Calculated properties

When the (100) surface of ScMn4Al8 (space group I4/mmm) (ending in Al over Al and 4 Mn and, on the other side, ending in ScAl4 over Al) is calculated with r²SCAN, the mean surface energy is 1.59 J/m² and the mean tensile surface stress averaged over directions is 0.3 N/m.
We ran r²SCAN on the (001) surface of UIrGa5 (space group P4/mmm) (ending in UGa over 2 Ga and, on the other side, ending in 2 Ga over Ir) and found that its mean surface energy is 1.28 J/m² and its mean tensile surface stress averaged over directions is 1.7 N/m.